Calculated properties

Task: estimate the r2SCAN+rVV10 result for Ag₅Sn₂Te₇ in C2, No. 5.
Answer: number of 4d electrons per silver atom in filled states 9.9, occupied Ag 4d band center relative to the Fermi level -4.01 eV, number of 5s electrons per tin atom in filled states 1.4, occupied Sn 5s band center relative to the Fermi level -8.05 eV, number of 5p electrons per tin atom in filled states 2.2 and number of 5s electrons per tellurium atom in filled states 1.8

Task: estimate the r2SCAN+rVV10 result for B₄FN₃O in Pnma, No. 62 (remark: no self-trapped carrier was found).
Answer: E_ST (hole) 0.00 eV

Task: estimate the r2SCAN meta-GGA result for Cu₃Se₃TaTe in R3m, No. 160.
Answer: strongest IR peak position 278 cm-1, absolute infrared intensity of the most intense band 119 km/mol, infrared intensity sum 177 km/mol and ω_LO,max 282 cm-1

Task: estimate the DD-RSH-CAM result for Mo incorporated on the C sublattice in 4H-CSi in P6₃mc, No. 186 (Wyckoff position 2b at (1/3, 2/3, 0.44)) (remark: further charges may be stable).
Answer: ZPL energy for hole capture by the 0 charge state 1.87 eV, Franck-Condon shift d_FC for capture of a hole by a center of charge 0 0.30 eV, average phonon energy for hole capture in charge state 0 75 meV, lower bound on the Huang–Rhys factor S for hole capture in charge state 0 4.0, classical energy barrier for hole capture by multiphonon emission at charge 0 2.08 eV and PL band maximum ħω_max for radiative capture of a VBM hole in charge state 0 1.57 eV

Task: estimate the MACE-MPA-0 (machine-learned potential) result for Ir₅Mn₂Rh₅ in Pmmm, No. 47 ((1,1) superlattice).
Answer: isotropic shear modulus μ (Hill approximation) 159.2 GPa, isotropic Young's modulus in the Voigt–Reuss–Hill (VRH) scheme 402.0 GPa, Poisson's ratio (Voigt–Reuss–Hill average) 0.263, polycrystalline longitudinal sound velocity 5.634 km/s, v_t (polycrystal) 3.197 km/s and Debye temperature from elastic constants 438.2 K

Task: estimate the r2SCAN meta-GGA result for AlAuPd₁₄ in Amm2, No. 38.
Answer: density of states at the Fermi energy including spin-orbit interaction 1.22 per eV per atom

Task: estimate the r2SCAN meta-GGA result for CrS₃Th in Pnma, No. 62.
Answer: rms displacement of Cr along the a axis at 298 K 0.135 Å, root mean square displacement (RMSD) of Cr along the crystallographic b axis at 298 K 0.089 Å, u_rms of Cr along c at 298 K 0.097 Å, rms displacement of Th along the a axis at 298 K 0.075 Å, root mean square displacement (RMSD) of Th along the crystallographic b axis at 298 K 0.087 Å and u_rms of Th along c at 298 K 0.089 Å

Task: estimate the SCAN0 result for IrLiO₆Rb₂ in Fm3̄m, No. 225.
Answer: lowest photon energy hν with α ≥ 10 μm⁻¹ 2.673 eV, reflectance at 589 nm 28.04 %, real refractive index (589 nm) 3.250, optical extinction coefficient at a wavelength of 589 nm 0.055, real refractive index (193 nm) 1.415 and optical extinction coefficient at a wavelength of 193 nm 0.000

Task: estimate the r2SCAN, Reuss's bound at 300 K result for AlNY₃ in Pm3̄m, No. 221.
Answer: r2SCAN Reuss-averaged bulk modulus at 300 K 90.0 GPa

Task: estimate the r2SCAN+rVV10 result for the (011) surface of In4SbAs3 in P21/m.
Answer: surface formation energy 0.59 J m-2

Task: estimate the r2SCAN+D3(BJ) result for BrSbTe in P3m1, No. 156.
Answer: volume per atom 33.2 A^3/atom

Q: What does HSE06+D3 give for a two-dimensional crystal of HfSSe in C2/c, No. 15 (N = 2 layers)?
A: The cleavage energy E_cl is 0.25 J m-2.

Measurements on AgF (Fm-3m) find a band gap of 2.8 eV.
Task: estimate the HSEsol result for rock-salt AgF in Fm3̄m, No. 225.
Answer: theoretical energy band gap 1.15 eV

Task: estimate the r2SCAN meta-GGA result for CN₅Zr₃ in Pmmm, No. 47.
Answer: density ρ 4.59 g cm⁻³, signed distance to the hull of all other phases (positive above) 163 meV/atom, cohesive energy E_c 6.69 eV per atom and DOS(E_F) 0.09 per eV per atom

Task: estimate the DFT (PBEsol) result for BeTe₂Zn in Pmc2₁, No. 26.
Answer: lowest zone-center optical phonon frequency (negative if imaginary) 46.74 cm-1, relative permittivity ε_r (electronic contribution, averaged over directions) 8.147, Tr(κ_L)/3 at 300 K 17.91 W m-1 K-1, average lattice thermal conductivity of the isotopically pure crystal at 300 K 19.07 W m-1 K-1 and n_∞ (orientational average) 2.854

Task: estimate the r2SCAN meta-GGA result for Ni₃Sn₂Y in P6/mmm, No. 191.
Answer: magnetization M 0.00 Bohr magnetons per atom

Task: estimate the r2SCAN meta-GGA result for Ca₂In₂Zn₁₅ in R3̄m, No. 166.
Answer: Ca 3d PDOS at E_F (states/eV/Ca atom) 0.48, Zn 3d PDOS at E_F (states/eV/Zn atom) 0.006, In 5s PDOS at E_F (states/eV/In atom) 0.037 and In 5p PDOS at E_F (states/eV/In atom) 0.29

Q: What does r2SCAN+rVV10 give for ZrN(100) (Fm3̄m) on CoGa(110) (Pm3̄m)?
A: The work of separation W_sep is 2.40 J m-2, the shortest interfacial contact distance is 1.98 Å and the contact potential difference V_CPD is -2.87 eV.

Task: estimate the r2SCAN meta-GGA result for Ba₃Bi₂CaO₉ in Immm, No. 71.
Answer: effective mass of electrons 0.49 mₑ

Task: estimate the MACE-MPA-0 (machine-learned potential) result for K2ZrTaS6 in Fm-3m.
Answer: polycrystalline longitudinal sound velocity 4.949 km/s, v_t (polycrystal) 2.568 km/s and Debye temperature from elastic constants 293.7 K

Q: What does r2SCAN meta-GGA give for Ba₇Pt₃ in P6₃mc, No. 186?
A: The formation energy is -0.60 eV per atom.

Task: estimate the r2SCAN meta-GGA result for Ni₂Pt₅Rh in Pbam, No. 55.
Answer: μ_0M 0.35 T and P(E_F) -31 %

When GaP (F-43m) is measured, the refractive index is 3.452 (zincblende, about 540-590 nm where possible).
Q: What does r2SCAN meta-GGA give for GaP?
A: The powder d_eff is 35.6 pm/V, the largest nonlinear optical coefficient d with fundamental and second harmonic polarised in the same direction is 48.6 pm/V, the optical index n is 3.06 and the Miller's rule coefficient Δ is 0.061 pm/V.

Task: estimate the r2SCAN meta-GGA result for H₇Na₃Ru in P4₂/mnm, No. 136.
Answer: stiffness coefficient c11 62.8 GPa, stiffness coefficient c12 13.2 GPa, stiffness coefficient c13 15.9 GPa, stiffness coefficient c33 61.0 GPa, stiffness coefficient c44 18.4 GPa and stiffness coefficient c66 13.6 GPa